Computed values

DFT-r2SCAN predicts that CaCO3 [P-1] has an elastic modulus c45 of 3.0 GPa, an elastic modulus c46 of 13.2 GPa and an elastic modulus c56 of -1.9 GPa.
DFT-r2SCAN gives the zirconium zinc carbide Zr3ZnC2 [P63/mmc] a ħω_p of 3.31 eV, a Fermi-surface rms average of v_F of 4.13 ×10⁵ m/s, a ρ_0λ product of 20.4 ×10⁻¹⁶ Ω m², a minimum plasma frequency of 1.88 eV, a largest principal plasma frequency of 3.83 eV and a ρλ product along the best axis of 15.7 ×10⁻¹⁶ Ω m².
DFT-r2SCAN gives YScOSe2 [P4/nmm] (at 600 K) a median v_g (heat carriers, highest-κ direction) of 2.2 km s⁻¹ and a median τ of heat-carrying phonons along the κ_max direction of 2.0 ps.
DFT-r2SCAN gives CsIrTeO6 [Imma] a principal component of the electric field gradient at the cesium site of 1.96 ×10²¹ V/m², a quadrupole asymmetry parameter for cesium of 0.76, a size of the Cs NMR quadrupolar coupling C_Q of 0.163 MHz, a position of the highest-frequency peak in the cesium NQR spectrum of 0.033 MHz, a principal component of the electric field gradient at the tellurium site of 12.0 ×10²¹ V/m² and a quadrupole asymmetry parameter for tellurium of 0.59.
r²SCAN+SOC gives valence-band holes in niobium rhodium silicide NbRhSi [Pnma] (remark: The undoped crystal's own electrons and holes change the coefficient by 10 μV/K or more up to 10²¹ per cm³ at 300 K, up to 10²¹ at 600 K and up to 10²¹ at 900 K, and the second set's often at heavier doping and lower temperature too. Those values hang on the overlap, and on giving electrons and holes the same relaxation time. HSE06 gives these bands no gap) a thermopower S with 1e+18 carriers/cm³ at 600 K of 10 μV K⁻¹, a thermopower S with 1e+19 carriers/cm³ at 600 K of 10 μV K⁻¹, a thermopower S with 1e+20 carriers/cm³ at 600 K of 11 μV K⁻¹ and a thermopower S with 1e+21 carriers/cm³ at 600 K of 16 μV K⁻¹.
DFT-r2SCAN predicts that the magnesium nickel silicide Mg2Ni5Si4 [Fmmm] has a DOS at E_F of 0.39 per eV per atom.
DFT-r2SCAN gives the rubidium gadolinium copper sulfide RbGd2CuS4 [Cmcm] a single-axis rms displacement u_rms (Rb, 298 K) of 0.120 angstrom, a single-axis rms displacement u_rms (Gd, 298 K) of 0.085 angstrom, a single-axis rms displacement u_rms (Cu, 298 K) of 0.111 angstrom and a single-axis rms displacement u_rms (S, 298 K) of 0.093 angstrom.
r²SCAN+rVV10 shifted to the HSE06 gap gives tetragonal K2ReCl6 [P4/mnc] a direct absorption onset at α = 1 μm⁻¹ of 3.25 eV, a theoretical absorption edge offset above E_g of 0.50 eV, a direct absorption onset at α = 10 μm⁻¹ of 3.31 eV, an α_dir(589 nm) of 0.00 per μm and a limiting efficiency of a 0.5-micrometre-thick solar cell based on the direct absorption spectrum of 1.4 %.
r²SCAN+rVV10 gives the HfW2(111) (Fd-3m)/Ta(111) (Im-3m) interface an interfacial work of separation of 6.04 J/m2, a shortest nearest-neighbor distance across the interface of 2.64 angstrom and a contact potential across the interface of 1.14 eV.
DFT-HSE06 gives the scandium gallium nitride Sc5GaN6 [C2/m] (+2% biaxial strain in the (001) plane) a theoretical bandgap of 1.40 eV.
Boltzmann equation in PET-MAD, on a structure that the potential relaxed and DFT didn't gives the zinc beryllium sulfide ZnBe2S3 [Imm2] (temperature: 300) a MLIP-BTE fraction of phonon thermal conductivity arising from intermode tunneling at 300 K of 0.35 %, a relative weight of the four-phonon channel in the scattering of phonons that carry heat, from MLIP-based Boltzmann transport at 300 K of 5.5 %, a κ-weighted median phonon MFP (MLIP, BTE, 300 K) of 302.6 nm, a phonon thermal conductivity along a at 300 K from the BTE with MLIP force constants of 26.78 W/(m K), a lattice thermal conductivity κ_b at 300 K from BTE calculations with an ML potential of 35.43 W/(m K) and a phonon thermal conductivity along the c axis at 300 K from the BTE with an ML potential of 28.67 W/(m K).
DFT-PBEsol predicts that CdCN2 [R-3m] (-0.75% uniaxial strain along [1-100]) (remark: doubtful) has a lattice thermal conductivity parallel to c (300 K) of 8.128 W/(m K).
DFT-PBEsol gives the yttrium vanadium boride YVB4 [Pbam] a ρ (I ∥ a) at 300 K of 62 μΩ-cm, a b-axis resistivity at 300 K of 46 μΩ-cm and an electrical resistivity along the c axis at 300 K of 28 μΩ-cm.
r²SCAN with HSE06 band edges predicts that As on Se's site in Nb2Pd3Se8 [Pbam] (site 4g at 0.03 0.84 0, in the growth that favours it most) has a formation energy in the +1 charge state with the Fermi level at the valence band maximum of 1.52 eV, a formation energy in the 0 charge state with the Fermi level at the valence band maximum of 1.20 eV and a formation energy in the -1 charge state with the Fermi level at the valence band maximum of 1.63 eV.
DFT-HSE06 predicts that the copper tin telluride Cu2SnTe3 [Imm2] (+3% biaxial strain in the (010) plane, other dimensions held) (remark: doubtful) has a theoretical bandgap of 0.20 eV.
DFT-r2SCAN predicts that the Ca-Ga-Al compound Ca3GaAl [Cmcm] has a ħω_p of 4.53 eV, a Fermi-surface rms average of v_F of 7.08 ×10⁵ m/s, a ρ_0λ product of 18.1 ×10⁻¹⁶ Ω m², a minimum plasma frequency of 4.43 eV, a largest principal plasma frequency of 4.59 eV and a ρλ product along the best axis of 17.9 ×10⁻¹⁶ Ω m².
DFT-r2SCAN gives Ca2Ni3IrGe4 [P-4m2] a DOS(E_F) (with SOC) of 0.38 per eV per atom.
r²SCAN+rVV10 predicts that electron self-trapping in C14H13N5O5 [P-1] has a stabilisation energy of the self-trapped state of 0.28 eV, a level position below the CBM of 0.63 eV and a lattice distortion energy of 0.35 eV.
BEEF-vdW predicts that antifluorite Mg2Sn has a bulk modulus B_0 of 39 GPa. Measurements on Mg2Sn (Fm-3m) find a bulk modulus of 41.3 GPa (Voigt average from measured stiffnesses).
r²SCAN+rVV10 predicts that C4H9Cl3Sn [P21/m] (remark: elastically unstable) has a crystallographic density D_x of 2.16 g/cm^3.
r²SCAN+rVV10 predicts that Ba2AgNpSe5 [Cmc21] has an atomization energy per atom of 4.51 eV per atom, a crystallographic density D_x of 6.45 g/cm^3 and a SOC-corrected formation energy of -1.618 eV per atom.
DFT-r2SCAN gives a small hole polaron in mercury zinc sulfide HgZn2S3 [Fdd2] (remark: no self-trapped carrier was found) a stabilisation energy of the self-trapped state of 0.00 eV.
r²SCAN+SOC predicts that the rubidium zinc phosphide RbZn4P3 [P4/mmm] has a r²SCAN energy gap with spin-orbit interaction of 0.46 eV.
DFT-r2SCAN predicts that the lithium osmium oxide Li7OsO6 [P1] has a m* of holes at 3° from the c-axis of 6.6 m_e, a m_h* (10° from b*) of 11 m_e and a valence-band hole effective mass at an angle of 23° to the reciprocal axis a* of 19 m_e.